Calculated properties

crystal & symmetry & theory & result \\
\hline
Sc$_{6}$MgSb$_{2}$ & P-62m, no. 189 & DFT (r2SCAN) & principal EFG component V$_{zz}$ at the Mg site 0.93 ×10²¹ V/m²; asymmetry parameter η of the Mg EFG tensor 0.00; Mg quadrupolar coupling magnitude 4.47 MHz; highest NQR transition frequency for Mg 1.34 MHz; principal EFG component V$_{zz}$ at the Sb site 2.21 ×10²¹ V/m²; asymmetry parameter η of the Sb EFG tensor 0.00 \\
V2CrRh5 & Pbam & DFT (r2SCAN) & principal EFG component V$_{zz}$ at the V site -0.77 ×10²¹ V/m²; asymmetry parameter η of the V EFG tensor 0.09; V quadrupolar coupling magnitude 0.973 MHz; highest NQR transition frequency for V 0.208 MHz; principal EFG component V$_{zz}$ at the Cr site 1.75 ×10²¹ V/m²; asymmetry parameter η of the Cr EFG tensor 0.74 \\
Cr$_{2}$MnPd$_{9}$ & P4/mmm, no. 123 & DFT (r2SCAN) & principal EFG component V$_{zz}$ at the Cr site 0.36 ×10²¹ V/m²; asymmetry parameter η of the Cr EFG tensor 0.00; Cr quadrupolar coupling magnitude 1.30 MHz; highest NQR transition frequency for Cr 0.648 MHz; principal EFG component V$_{zz}$ at the Mn site 0.12 ×10²¹ V/m²; asymmetry parameter η of the Mn EFG tensor 0.00 \\
Zr$_{2}$TiRh$_{5}$ & Pbam, no. 55 & DFT (r2SCAN) & principal EFG component V$_{zz}$ at the Zr site -0.88 ×10²¹ V/m²; asymmetry parameter η of the Zr EFG tensor 0.22; Zr quadrupolar coupling magnitude 3.73 MHz; highest NQR transition frequency for Zr 1.11 MHz; principal EFG component V$_{zz}$ at the Ti site 2.69 ×10²¹ V/m²; asymmetry parameter η of the Ti EFG tensor 0.60 \\
VMnCoIr & Pmmm, no. 47 & DFT (r2SCAN) & principal EFG component V$_{zz}$ at the V site 1.53 ×10²¹ V/m²; asymmetry parameter η of the V EFG tensor 0.41; V quadrupolar coupling magnitude 1.92 MHz; highest NQR transition frequency for V 0.405 MHz; asymmetry parameter η of the Mn EFG tensor 0.95 \\
Sr$_{2}$RhP & R3m, no. 160 & r²SCAN+rVV10 & principal EFG component V$_{zz}$ at the Rh site 8.68 ×10²¹ V/m²; asymmetry parameter η of the Rh EFG tensor 0.00; principal EFG component V$_{zz}$ at the P site -1.10 ×10²¹ V/m²; asymmetry parameter η of the P EFG tensor 0.00 \\
Ba2ZnTeSe5 & Cmc21 & r²SCAN+rVV10 & principal EFG component V$_{zz}$ at the Zn site 7.30 ×10²¹ V/m²; asymmetry parameter η of the Zn EFG tensor 0.22; Zn quadrupolar coupling magnitude 21.5 MHz; highest NQR transition frequency for Zn 6.39 MHz; principal EFG component V$_{zz}$ at the Te site 9.10 ×10²¹ V/m²; asymmetry parameter η of the Te EFG tensor 0.90 \\
Sc$_{3}$InAl & Cmcm, no. 63 & DFT (r2SCAN) & principal EFG component V$_{zz}$ at the In site -10.4 ×10²¹ V/m²; asymmetry parameter η of the In EFG tensor 0.01; In quadrupolar coupling magnitude 194 MHz; highest NQR transition frequency for In 32.4 MHz; principal EFG component V$_{zz}$ at the Al site -2.51 ×10²¹ V/m²; asymmetry parameter η of the Al EFG tensor 0.01 \\
SrMg2Ag3 & Cmcm & DFT (r2SCAN) & principal EFG component V$_{zz}$ at the Sr site -2.64 ×10²¹ V/m²; asymmetry parameter η of the Sr EFG tensor 0.89; Sr quadrupolar coupling magnitude 19.5 MHz; highest NQR transition frequency for Sr 3.03 MHz; principal EFG component V$_{zz}$ at the Mg site 0.71 ×10²¹ V/m²; asymmetry parameter η of the Mg EFG tensor 0.37 \\
La$_{3}$Al$_{2}$O$_{7}$ & I4/mmm, no. 139 & DFT (r2SCAN) & principal EFG component V$_{zz}$ at the Al site 0.56 ×10²¹ V/m²; asymmetry parameter η of the Al EFG tensor 0.00; Al quadrupolar coupling magnitude 1.97 MHz; highest NQR transition frequency for Al 0.591 MHz \\
CaY$_{3}$Mg$_{4}$ & P4/mmm, no. 123 & DFT (r2SCAN) & principal EFG component V$_{zz}$ at the Ca site 0.24 ×10²¹ V/m²; asymmetry parameter η of the Ca EFG tensor 0.00; Ca quadrupolar coupling magnitude 0.235 MHz; highest NQR transition frequency for Ca 0.050 MHz; principal EFG component V$_{zz}$ at the Mg site 0.25 ×10²¹ V/m²; asymmetry parameter η of the Mg EFG tensor 0.94 \\
C$_{15}$H$_{12}$N$_{6}$OPbS$_{2}$ & P-1, no. 2 & r²SCAN+rVV10 & principal EFG component V$_{zz}$ at the Pb site -12.4 ×10²¹ V/m²; asymmetry parameter η of the Pb EFG tensor 0.61; principal EFG component V$_{zz}$ at the O site -13.7 ×10²¹ V/m²; asymmetry parameter η of the O EFG tensor 0.48; O quadrupolar coupling magnitude 8.47 MHz; highest NQR transition frequency for O 2.44 MHz \\